PBE linear response, mean field predicts that tetragonal Co5H (I4/m, tetragonal) (transition: Curie) has a linear-response mean-field estimate of the Curie point of 1717 K.